Mg2Au8Al (Immm); r2SCAN; ε$_2$ at 0.5 eV excluding the intraband (Drude) term 85; ε$_2$ at 0.75 eV excluding the intraband (Drude) term 66; ε$_2$ at 1 eV excluding the intraband (Drude) term 46; ε$_2$ at 1.25 eV excluding the intraband (Drude) term 34; ε$_2$ at 1.5 eV excluding the intraband (Drude) term 22; ε$_2$ at 2 eV excluding the intraband (Drude) term 13
ordered Mg$_{0.5}$Zn$_{0.5}$Ni (P4/mmm, No. 123); r2SCAN; ε$_2$ at 0.5 eV excluding the intraband (Drude) term 98; ε$_2$ at 0.75 eV excluding the intraband (Drude) term 44; ε$_2$ at 1 eV excluding the intraband (Drude) term 32; ε$_2$ at 1.25 eV excluding the intraband (Drude) term 26; ε$_2$ at 1.5 eV excluding the intraband (Drude) term 21; ε$_2$ at 2 eV excluding the intraband (Drude) term 13
Sr$_2$Pd$_3$Zn$_6$ (P$\bar{6}$2m, No. 189); r2SCAN; ε$_2$ at 3 eV excluding the intraband (Drude) term 6.3; ε$_2$ at 5 eV excluding the intraband (Drude) term 3.3
TaV$_2$B$_6$ (P6/mmm, No. 191); r2SCAN; ε$_2$ at 3 eV excluding the intraband (Drude) term 12; ε$_2$ at 5 eV excluding the intraband (Drude) term 11
ordered Y$_3$BiTe$_{0.5}$Se$_{1.5}$ (C2/m, No. 12); r2SCAN+rVV10; ε$_2$ at 3 eV excluding the intraband (Drude) term 8.7; ε$_2$ at 5 eV excluding the intraband (Drude) term 8.3
Ti6FeTe2 (P-62m); r2SCAN; ε$_2$ at 3 eV excluding the intraband (Drude) term 19; ε$_2$ at 5 eV excluding the intraband (Drude) term 7.4
CrIrO$_4$ (Cmmm, No. 65); r2SCAN+U; ε$_2$ at 0.5 eV excluding the intraband (Drude) term 7.2; ε$_2$ at 0.75 eV excluding the intraband (Drude) term 12; ε$_2$ at 1 eV excluding the intraband (Drude) term 10; ε$_2$ at 1.25 eV excluding the intraband (Drude) term 13; ε$_2$ at 1.5 eV excluding the intraband (Drude) term 7.9; ε$_2$ at 2 eV excluding the intraband (Drude) term 4.9
SrCuGe (I4$_1$md, No. 109); r2SCAN; ε$_2$ at 0.5 eV excluding the intraband (Drude) term 33; ε$_2$ at 0.75 eV excluding the intraband (Drude) term 16; ε$_2$ at 1 eV excluding the intraband (Drude) term 12; ε$_2$ at 1.25 eV excluding the intraband (Drude) term 16; ε$_2$ at 1.5 eV excluding the intraband (Drude) term 25; ε$_2$ at 2 eV excluding the intraband (Drude) term 11
Sc$_2$TaRu$_5$Si$_2$ (P4/mbm, No. 127); r2SCAN; ε$_2$ at 3 eV excluding the intraband (Drude) term 23; ε$_2$ at 5 eV excluding the intraband (Drude) term 15
InHfSe$_2$ (R3m, No. 160); r2SCAN+rVV10; ε$_2$ at 0.5 eV excluding the intraband (Drude) term 16; ε$_2$ at 0.75 eV excluding the intraband (Drude) term 22; ε$_2$ at 1 eV excluding the intraband (Drude) term 26; ε$_2$ at 1.25 eV excluding the intraband (Drude) term 13; ε$_2$ at 1.5 eV excluding the intraband (Drude) term 3.3; ε$_2$ at 2 eV excluding the intraband (Drude) term 4.5
MgPd$_4$Ag$_3$ (I4/mmm, No. 139); r2SCAN; ε$_2$ at 3 eV excluding the intraband (Drude) term 9.8; ε$_2$ at 5 eV excluding the intraband (Drude) term 4.5
Sc$_2$SnTe (I4$_1$/amd, No. 141); r2SCAN+rVV10; ε$_2$ at 0.5 eV excluding the intraband (Drude) term 16; ε$_2$ at 0.75 eV excluding the intraband (Drude) term 19; ε$_2$ at 1 eV excluding the intraband (Drude) term 21; ε$_2$ at 1.25 eV excluding the intraband (Drude) term 21; ε$_2$ at 1.5 eV excluding the intraband (Drude) term 18; ε$_2$ at 2 eV excluding the intraband (Drude) term 14
SrRh$_4$B (P6/mmm, No. 191); r2SCAN; ε$_2$ at 0.5 eV excluding the intraband (Drude) term 74; ε$_2$ at 0.75 eV excluding the intraband (Drude) term 57; ε$_2$ at 1 eV excluding the intraband (Drude) term 46; ε$_2$ at 1.25 eV excluding the intraband (Drude) term 36; ε$_2$ at 1.5 eV excluding the intraband (Drude) term 30; ε$_2$ at 2 eV excluding the intraband (Drude) term 23
Zr6RhPt (I4/mmm); r2SCAN; ε$_2$ at 0.5 eV excluding the intraband (Drude) term 86; ε$_2$ at 0.75 eV excluding the intraband (Drude) term 71; ε$_2$ at 1 eV excluding the intraband (Drude) term 42; ε$_2$ at 1.25 eV excluding the intraband (Drude) term 38; ε$_2$ at 1.5 eV excluding the intraband (Drude) term 39; ε$_2$ at 2 eV excluding the intraband (Drude) term 24
La$_3$Ni$_7$Al$_2$ (R$\bar{3}$m, No. 166); r2SCAN; ε$_2$ at 0.5 eV excluding the intraband (Drude) term 81; ε$_2$ at 0.75 eV excluding the intraband (Drude) term 59; ε$_2$ at 1 eV excluding the intraband (Drude) term 45; ε$_2$ at 1.25 eV excluding the intraband (Drude) term 38; ε$_2$ at 1.5 eV excluding the intraband (Drude) term 34; ε$_2$ at 2 eV excluding the intraband (Drude) term 21
Mg12Ag6Al (R-3); r2SCAN; ε$_2$ at 0.5 eV excluding the intraband (Drude) term 123; ε$_2$ at 0.75 eV excluding the intraband (Drude) term 56; ε$_2$ at 1 eV excluding the intraband (Drude) term 44; ε$_2$ at 1.25 eV excluding the intraband (Drude) term 36; ε$_2$ at 1.5 eV excluding the intraband (Drude) term 29; ε$_2$ at 2 eV excluding the intraband (Drude) term 14